DFT results

Task: estimate the r²SCAN+U result for the (10-1) surface of BaMoF6 in P-1 (ending in F over F, F and BaMo).
Answer: moment within spheres of topmost atoms (Mo) 1.07 μB

Task: estimate the DFT-r2SCAN result for the (0 1 0) surface plane of MnDyB₄ in Pbam (terminated by 2 B over Dy) (remark: 4f moments left out).
Answer: moment within spheres of topmost atoms (Mn) 2.18 μB

Q: What does r²SCAN+U give for the (011) surface of AgMgNiF6 in C2/c (ending in F over 2 F)?
A: The moment within spheres of topmost atoms (Ni) is 1.64 μB and the moment within spheres of topmost atoms (Ag) is 0.54 μB.

Task: estimate the DFT-r2SCAN result for the (1 0 0) surface plane of Al₃CoMn₂ in P4/mmm (terminated by a half layer of Al over Mn₂Co).
Answer: moment within spheres of topmost atoms (Co) 1.09 μB

Task: estimate the DFT-r2SCAN result for the (1 1 0) surface plane of Cu₄TiSc in P4/mmm (terminated by Cu4TiSc over Cu4TiSc).
Answer: moment within spheres of topmost atoms (Ti) 0.32 μB

Q: What does r²SCAN+rVV10 give for the (1 0 0) surface plane of Ti₂Te₃ in P2₁/m (terminated by Te over Ti)?
A: The moment within spheres of topmost atoms (Ti) is 0.60 μB.

Q: What does DFT-r2SCAN give for the (10-10) surface plane of Ga₂Co₃Fe in P-3m1 (terminated by FeCo₂Ga over Co₂Ga₂)?
A: The moment within spheres of topmost atoms (Fe) is 3.11 μB and the moment within spheres of topmost atoms (Co) is 1.63 μB.

Task: estimate the DFT-r2SCAN result for the (0 1 0) surface plane of VMgO₃ in Cmcm (terminated by O over MgV).
Answer: moment within spheres of topmost atoms (V) 0.67 μB

Q: What does DFT-r2SCAN give for the (101) surface of Y5ScMg4 in P4/mmm (ending in 0.5 Mg (out of YMg) over YMg0.5 (out of YMg), YMg and YSc)?
A: The moment within spheres of topmost atoms (Sc) is 0.21 μB.

Task: estimate the r²SCAN+U result for the (0001) surface plane of BaCo₂P₂O₈ in R-3 (terminated by Co over 3 O).
Answer: moment within spheres of topmost atoms (Co) 2.44 μB

Q: What does DFT-r2SCAN give for the (01-12) surface plane of GeVO₂ in R-3m (terminated by O over GeV)?
A: The moment within spheres of topmost atoms (V) is 1.34 μB.

Q: What does DFT-r2SCAN give for the (1 1 0) surface plane of RhRuMnTa in F-43m (terminated by RhRuMnTa over RhRuMnTa)?
A: The moment within spheres of topmost atoms (Mn) is 4.17 μB, the moment within spheres of topmost atoms (Ru) is 0.18 μB and the moment within spheres of topmost atoms (Rh) is 0.24 μB.

Q: What does DFT-r2SCAN give for the (0 1 0) surface plane of brannerite-type V₂CuO₆ in C2/m (terminated by V2CuO6 over V2CuO6)?
A: The moment within spheres of topmost atoms (Cu) is 0.64 μB.

Task: estimate the DFT-r2SCAN result for the (100) surface of B2 TaRu in Pm-3m (ending in half a plane of Ru over Ta).
Answer: moment within spheres of topmost atoms (Ru) 0.11 μB

Task: estimate the DFT-r2SCAN result for the (0 1 0) surface plane of Al₁₂CoMn in Amm2 (terminated by 4 Al over MnCoAl₄).
Answer: moment within spheres of topmost atoms (Mn) 2.25 μB

Task: estimate the r²SCAN+U result for the (0001) surface plane of MnNiF₆ in R-3 (terminated by a half layer of Ni over 3 F).
Answer: moment within spheres of topmost atoms (Ni) 1.73 μB and moment within spheres of topmost atoms (Mn) 2.38 μB

Q: What does DFT-r2SCAN give for the (1 0 1) surface plane of Ce₂O₂Te in I4/mmm (terminated by a half layer of Te over O)?
A: The moment within spheres of topmost atoms (Ce) is 0.93 μB.

Task: estimate the DFT-r2SCAN result for the (1 0 0) surface plane of Cr₂FeTe₄ in C2/m (terminated by a half layer of Fe over 2 Te).
Answer: moment within spheres of topmost atoms (Fe) 3.24 μB and moment within spheres of topmost atoms (Cr) 3.27 μB

Q: What does DFT-r2SCAN give for the (10-12) surface plane of FeCa₆N₅ in P6₃/mcm (terminated by Ca over N, Ca, N, Ca and N)?
A: The moment within spheres of topmost atoms (Fe) is 2.12 μB.

Q: What does DFT-r2SCAN give for the (10-10) surface of Mn2Fe(CN)6 in P-31m (ending in 2 N over Mn)?
A: The moment within spheres of topmost atoms (Mn) is 3.94 μB.

Q: What does DFT-r2SCAN give for the (1 0 3) surface plane of Cu₃Ti₂ in I4/mmm (terminated by a half layer of Cu over Ti, Cu and Cu)?
A: The moment within spheres of topmost atoms (Ti) is 1.22 μB.

Task: estimate the DFT-r2SCAN result for the (0001) surface plane of Ir₃Co₂ in R-3m (terminated by Ir over Co, Ir and Co).
Answer: moment within spheres of topmost atoms (Co) 2.14 μB

Task: estimate the r²SCAN+U result for the (10-12) surface plane of Sn₂MnSr₃O₉ in P-3m1 (terminated by a half layer of O over Sr₃MnSn₂O₃).
Answer: moment within spheres of topmost atoms (Mn) 2.42 μB

Task: estimate the DFT-r2SCAN result for the (10-10) surface plane of Al₂Co₃Mn in P-3m1 (terminated by MnCo₂Al over Co₂Al₂).
Answer: moment within spheres of topmost atoms (Mn) 3.72 μB and moment within spheres of topmost atoms (Co) 1.57 μB

Q: What does DFT-r2SCAN give for the (2 0 -1) surface plane of Ta₂MnSe₄ in C2/m (terminated by Se over Se and Ta)?
A: The moment within spheres of topmost atoms (Mn) is 4.31 μB.

Task: estimate the r²SCAN+U result for the (101) surface of WOF3 in P212121 (ending in F over half a plane of F, F, F and W).
Answer: moment within spheres of topmost atoms (W) 0.42 μB

Task: estimate the r²SCAN+U result for the (10-1) surface of Bi2InCrO6 in P21/c (ending in 2 O over O, Bi2InCr, O, 2 O and O).
Answer: moment within spheres of topmost atoms (Cr) 2.33 μB

Task: estimate the DFT-r2SCAN result for the (210) surface of CrAl2 in Pnma (ending in CrAl2 over CrAl2).
Answer: moment within spheres of topmost atoms (Cr) 3.41 μB

Task: estimate the r²SCAN+U result for the (0001) surface plane of ordered W₀.₅Mo₀.₅F₃ in R-3 (terminated by a half layer of Mo over 3 F).
Answer: moment within spheres of topmost atoms (Mo) 2.10 μB

Task: estimate the r²SCAN+rVV10 result for the (201) surface of C6H6Cl2FeN2S2 in C2/c (ending in H over H, C, C (out of CCl), Cl (out of CCl), H, S, N and FeC2).
Answer: moment within spheres of topmost atoms (Fe) 3.44 μB

Q: What does DFT-r2SCAN give for the (110) surface of Ni3VTe2Se2 in Cmm2 (ending in half a plane of Ni over Te)?
A: The moment within spheres of topmost atoms (Ni) is 0.61 μB and the moment within spheres of topmost atoms (V) is 0.20 μB.

Q: What does r²SCAN+U give for the (0001) surface plane of CaFe₂Sb₂P₆O₂₄ in R-3 (terminated by Fe over 3 O)?
A: The moment within spheres of topmost atoms (Fe) is 3.80 μB.